Calculated properties

BiAl(BO3)2 (space group C2, no. 5) | DFT-r2SCAN | density: 4.35 g/cm³ | energy above competing phases: 26 meV/atom | cohesive energy: 5.99 eV/atom
LaCo2Ru (space group R3m) | DFT-r2SCAN | plasma frequency: 2.02 eV | rms Fermi velocity: 2.31 ×10⁵ m/s | resistivity times mean free path: 33.3 ×10⁻¹⁶ Ω m² | lowest plasma frequency: 1.32 eV | highest plasma frequency: 2.29 eV | resistivity times mean free path along best axis: 25.3 ×10⁻¹⁶ Ω m²
PaNbVO6 (space group P-31c) | r2SCAN+U | energy above hull: 94 meV/atom | density: 7.09 g/cm³ | formation energy with spin-orbit coupling: -3.149 eV/atom
BaYCuFeO5 (space group P4mm, no. 99) | r2SCAN+U | distance to the next valence band of its spin: 0.72 eV
La5AlSi2O13 (space group Pm, no. 6), (010) surface | DFT-r2SCAN (remark: may be polar) | surface energy: 2.0 J/m2
hexagonal lanthanum oxide (space group P-3m1, no. 164), germanium–oxygen defect pair (Ge_La–O_i) | DFT-r2SCAN | transition level above valence band (+3/+2): -0.09 eV | transition level above valence band (+2/+1): 0.12 eV | transition level above valence band (+1/-1): 0.93 eV
Fe2Rh (space group Cmmm, no. 65) | DFT-r2SCAN | field gradient Vzz (Rh): -0.49 ×10²¹ V/m² | field gradient's asymmetry (Rh): 0.92
calcium orthoborate (Ca3(BO3)2) (space group R-3c, no. 167), holes | r2SCAN with spin–orbit coupling | Seebeck coefficient at 900 K (doping 1e+18 per cm³): 780 μV/K | Seebeck coefficient at 900 K (doping 1e+19 per cm³): 581 μV/K | Seebeck coefficient at 900 K (doping 1e+20 per cm³): 383 μV/K | Seebeck coefficient at 900 K (doping 1e+21 per cm³): 188 μV/K
RbTl2UCl8 (space group P2/m, no. 10) | r2SCAN+rVV10 | volume: 33 Å³/atom
ilmenite-type zinc metagermanate (space group R-3, no. 148) | DFT-PBEsol (remark: without LO-TO splitting) | top optical phonon: 676 cm-1
Ba5In4Te4S7 (space group Imm2, no. 44) | r2SCAN+rVV10 | mean Bader charge (Ba): 1.49 e | mean Bader charge (In): 1.06 e | mean Bader charge (Te): -0.82 e | mean Bader charge (S): -1.20 e
rock-salt silver bromide (space group Fm-3m, no. 225) | DFT-r2SCAN | static permittivity: 12; vs measured: static permittivity = 12.5 (298 K)
Sr2In5Sn4 (space group C2/m, no. 12) | DFT-r2SCAN | elastic constant (C44): 13.9 GPa | elastic constant (C55): 13.6 GPa | elastic constant (C66): 10.3 GPa | elastic constant (C15): 0.1 GPa | elastic constant (C25): -5.3 GPa | elastic constant (C35): 5.0 GPa
Ca3Mg4La (space group P4/mmm), neutral La-on-Mg antisite (next to 4 Ca and 4 La), 32-atom cell | r2SCAN-L | density of states within about 0.4 eV of the Fermi level: 0.943 states/eV per atom
BaMgAu2Ga2 (space group P-3m1) | DFT-r2SCAN | wavelength (dip in reflectance): 490 nm | reflectance (dip in reflectance): 43 %
L12 HoAl3 | DFT-r2SCAN | unscreened plasma energy of free electrons: 6.06 eV | lowest plasmon: 15.26 eV | sunlight absorbed by an opaque piece: 40 % | daylight through a 10 nm film: 12 % | mean interband ε2 from 800 to 2500 nm: 11
V3O4F2 (space group P21, no. 4) | r2SCAN+U | net moment: 0.6 μB/atom
LiTl2AlCl6 (space group Fm-3m, no. 225) | DFT-r2SCAN | electrons per atom (filled shells, Tl 6s): 2.0 | band centre from the valence band top (filled shells, Tl 6s): -2.48 eV | electrons per atom (filled shells, Tl 6p): 0.7 | electrons per atom (filled shells, Al 3p): 1.5 | electrons per atom (filled shells, Cl 3p): 5.5 | band centre from the valence band top (filled shells, Cl 3p): -1.59 eV
Si0.938Cr0.062Se2 (space group P21/c), random alloy | r2SCAN+rVV10 | mean sizes of spin moments in atomic spheres (Cr): 2.12 μB
CuMgPt2O6 (space group Cmmm, no. 65), temperature: 300 | DFT-HSE06 | share of the heat-carrying phonons' scattering that is by four-phonon collisions at 300 K by the Boltzmann equation in HSE06: 11.3 % | free path beyond which half of the heat is carried at 300 K by the Boltzmann equation in HSE06: 92.7 nm
Pb2HgI4 (space group R-3m, no. 166) | r2SCAN+rVV10 | distance to the next valence band: 0.51 eV
AuIn (space group P63/mmc) | DFT-r2SCAN | unscreened plasma energy of free electrons: 7.92 eV | least unscreened plasma energy over polarisations: 7.57 eV | lowest plasmon: 9.17 eV | plasmonic quality −ε1/ε2 at 633 nm: 1.1 | sunlight absorbed by an opaque piece: 21 % | daylight through a 10 nm film: 21 %
zinc oxide (ZnO), nitrogen–vacancy defect pair (NO–VZn) | DFT-r2SCAN (remark: N_O–v_Zn(+3) can rearrange into a lower defect; N_O–v_Zn can rearrange into a lower defect) | metastable transition level above valence band (+3/+2): 0.38 eV
CuHg2AlS4 (space group I-4), interstitial H | the study of a defect (r2SCAN, against HSE06's band edges) | defect's formation energy in mid-gap, under the growth that favours it: 1.04 eV
Mn3Cu4Ge2 (space group P-62m, no. 189) | DFT-r2SCAN | nearest neighbours (Cu–Ge): 2.48 Å | nearest neighbours (Cu–Cu): 2.49 Å | nearest neighbours (Mn–Cu): 2.55 Å
reidite (ZrSiO4) (space group I41/a), neutral O vacancy, O-rich | DFT-r2SCAN | unrelaxed formation energy: 6.47 eV | change of net moment: 0.0 μB
Ti2WPd3Ge3 (space group Amm2, no. 38) | DFT (LDA) | density of states within about 0.2 eV of the Fermi level: 0.758 states/eV per atom
Zn(TFSI)2 (ZnC4N2S4O8F12) (space group P21/c, no. 14), (001) surface, top layer F (out of NOF), then F, CF, NO (out of NOF), S, OF, S, O, C, O, ZnF4, O, C, O, S, OF, S and NOF | r2SCAN+rVV10 | surface energy: 0.1 J/m2
film of CaPtO3 (010) on CuBS2 (110) | r2SCAN+rVV10 | work of separation: 0.83 J/m² | shortest distance across: 1.43 Å | interface dipole: 2.28 eV
VCo3Ni4 (space group I4/mmm, no. 139) | DFT-r2SCAN | mean Bader charge (V): 1.13 e | mean Bader charge (Co): 0.02 e | mean Bader charge (Ni): -0.29 e
C15 TiCo2 (space group Fd-3m), +3.6% shear strain between [001] and [110] | DFT-PBEsol | density of states within about 0.2 eV of the Fermi level: 1.387 states/eV per atom | energy relative to the unstrained cell: 6.746 meV/atom | shear stress: 5.089 GPa
RbLiZnSe2 (space group I-4m2, no. 119) | DFT-PBEsol | lowest optical phonon at the zone centre (negative if imaginary): 63.03 cm⁻¹ | mean electronic relative permittivity: 5.271 | mean lattice thermal conductivity at 300 K: 2.035 W/(m K) | lattice thermal conductivity across the c axis at 300 K: 2.552 W/(m K) | lattice thermal conductivity along the c axis at 300 K: 1.001 W/(m K) | mean lattice thermal conductivity at 300 K with a single isotope of each element: 2.084 W/(m K)